{"compound": "Zn2HgTe3", "space_group": "P1", "system": "+2.4% uniaxial strain along [001]", "method": "r²SCAN", "unit-cell parameter a [Å]": 4.347, "unit cell dimension b [Å]": 7.649, "c lattice constant [Å]": 11.05, "crystallographic density D_x [g/cm3]": 7.063, "⟨d_NN⟩ [Å]": 2.692, "minimum distance from Hg to its nearest neighbors [Å]": 2.770}
{"compound": "CsTlRuO4", "space_group": "I-4", "method": "r2SCAN+rVV10", "m_e* [m_0]": 9.90}
{"compound": "Mg₂HgZnSe₄", "space_group": "I4̄2m", "system": "H interstitial", "method": "r2SCAN+rVV10 with HSE06 band edges", "charge-state transition level (+1/-1) referenced to the VBM [eV]": 1.75, "charge-state transition level (+1/-1) under the CBM [eV]": 0.38}
{"compound": "BaMgBiF", "space_group": "P4/nmm", "system": "n-type carriers", "method": "r2SCAN + spin-orbit coupling", "remark": "The undoped crystal's own electrons and holes change the coefficient by 10 μV/K or more up to 10¹⁸ per cm³ at 900 K, and the second set's often at heavier doping and lower temperature too. Those values hang on the gap, and on giving electrons and holes the same relaxation time. r2SCAN usually makes a gap too narrow. HSE06 gives these bands a gap of 0.90 eV", "maximum power factor per unit relaxation time (PF/τ) at 300 K [×10¹⁰ W/(m K² s)]": 6.4, "maximum power factor per unit relaxation time (PF/τ) at 600 K [×10¹⁰ W/(m K² s)]": 22, "maximum power factor per unit relaxation time (PF/τ) at 900 K [×10¹⁰ W/(m K² s)]": 42}
{"compound": "TaV₅Rh₂", "space_group": "P4̄m2", "system": "neutral Rh on the vanadium site (site 1 of 2), 32-atom cell", "method": "r²SCAN", "average outward displacement of the defect's nearest neighbors [Å]": 0.012, "maximum atomic displacement in the host lattice [Å]": 0.053}
{"compound": "YScMgAg", "space_group": "F4̄3m", "method": "r²SCAN", "NN Sc–Mg separation [Å]": 3.12, "NN Y–Ag separation [Å]": 3.12}
{"compound": "Ba₃PtAs₄", "space_group": "Immm", "method": "r2SCAN+rVV10", "lightness (L*)": 66, "a* coordinate in CIELAB color space": -1, "b*": -2, "chroma C*": 2}
{"compound": "nickel(II) hexafluorosilicate (NiSiF₆)", "space_group": "P3̄1c", "method": "r2SCAN+U", "mean atomic volume [Å3/atom]": 10.3}
{"compound": "YScS3", "space_group": "Pnma", "system": "(121) surface, ending in S over 2 S, from the bulk band edges", "method": "r²SCAN", "surface EA [eV]": 4.04}
{"compound": "Mo₂RuSi", "space_group": "Immm", "method": "r²SCAN", "modulus of the ruthenium nuclear quadrupole coupling e²Qq/h [MHz]": 91.6, "highest zero-field quadrupole resonance frequency of the Ru nuclei [MHz]": 27.4, "EFG tensor eigenvalue V_zz for Si [×10²¹ V/m²]": -1.63, "η_Q(Si)": 0.75}
{"compound": "YGaO₃", "space_group": "C2/c", "system": "(100) facet, Ga termination above O and 2 O", "method": "r²SCAN", "half the trace of the surface stress tensor (tensile positive) [N/m]": -4.5}
{"compound": "Cu₂MgSiS₄(110)/La₂GeI₂(0001) interface", "method": "r2SCAN+rVV10", "work of separation W_sep [J m-2]": 0.21, "minimum distance across the interface d_min [Å]": 3.11, "interfacial dipole shift [eV]": 0.58}
{"compound": "ZnMn₂O₈", "space_group": "P3̄", "method": "HSE", "calculated direct band gap [eV]": 2.89, "calculated electronic band gap E_g with SOC included [eV]": 2.80}
{"compound": "Ba₂LaAlTe₅", "space_group": "Cmc2₁", "method": "r2SCAN+rVV10", "m*_h,b [m_0]": 0.28, "effective hole mass parallel to a [m_0]": 1.8, "m*_h,∥c [m_0]": 2.3}
{"compound": "PbTe(100)/BaHBr(001) interface", "method": "r2SCAN+rVV10 with HSE06 band edges", "band offset VBM(PbTe) − VBM(BaHBr) [eV]": 1.78, "band offset CBM(PbTe) − CBM(BaHBr) [eV]": -1.91}
{"compound": "Hf5C4N", "space_group": "R-3m", "method": "r²SCAN", "crystallographic density D_x [g/cm3]": 12.84, "energy above the convex hull of competing phases [meV atom⁻¹]": 12, "cohesive energy [eV per atom]": 8.00, "total DOS at the Fermi energy [per eV per atom]": 0.15}